Calculated properties

Hf3ZrO8 [#1] was studied in r2SCAN, where its ΔH_f equals -3.79 eV per atom.

Within HSE06 + SOC, electrons in Sr2PtTeO6 [C2/m] is found to have a Seebeck coefficient at 300 K and a carrier concentration of 1e+18 cm⁻³ of -491 μV K⁻¹, a Seebeck coefficient at 300 K and a carrier concentration of 1e+19 cm⁻³ of -300 μV K⁻¹, a Seebeck coefficient at 300 K and a carrier concentration of 1e+20 cm⁻³ of -160 μV K⁻¹ and a Seebeck coefficient at 300 K and a carrier concentration of 1e+21 cm⁻³ of -98 μV K⁻¹.

InGaAl2P2Sb2 [#6] was studied in HSE06, where its ω_max(Γ) of the simulation cell equals 437.0 cm^-1 and its enthalpy of mixing ΔH_mix from the Pmc21 end members GaAlPSb and InAlPSb equals 10.33 meV atom⁻¹.

Within r2SCAN, WN2(311) surface [#227] (half a plane of N termination above W) is found to have a work function Φ of 5.30 eV.

Ta4NbRe3 [#47] was studied in r2SCAN, where its average volume per atom equals 16.6 Å^3/atom.

Ba2Sr3InAl5 [#187] was studied in r2SCAN, where its Ba 5d partial density of states at the Fermi level per eV per Ba atom equals 0.64, its Sr 4d partial density of states at the Fermi level per eV per Sr atom equals 0.54, its In 5s partial density of states at the Fermi level per eV per In atom equals 0.011, its In 5p partial density of states at the Fermi level per eV per In atom equals 1.75 and its Al 3p partial density of states at the Fermi level per eV per Al atom equals 0.38.

Sc4TiCo5 [#123] was studied in r²SCAN+rVV10, where its ρ equals 5.85 g/cm^3, its energy relative to the most stable decomposition products equals 6 meV atom⁻¹, its cohesive energy equals 4.99 eV per atom and its N(E_F) equals 0.35 per eV per atom.

Within r²SCAN+rVV10 with HSE06 band edges, GeO2 (10-11) [P3_121]/BaTiF6 (01-12) [R-3m] is found to have a barrier height for holes going from GeO2 to BaTiF6 of 1.64 eV and a barrier height for electrons going from BaTiF6 to GeO2 of 0.43 eV.

Within r2SCAN, Cu2InGaS4 [#121] is found to have an average ion-clamped dielectric constant of 7.91.

Na4SiGeO6 [#8] (1/1 superlattice) was studied in r²SCAN+rVV10, where its average volume per atom equals 13.0 Å^3/atom.

a Pd7Se4 (100) [P2_12_12]/Ta3N5 (110) [Cmcm] junction was studied in r²SCAN+rVV10, where its d_min (film–substrate) equals 2.15 Å.

Within r²SCAN+U, Ni5Sb(PO4)6 [#146] is found to have a magnetic moment of 0.00 μ_B/atom.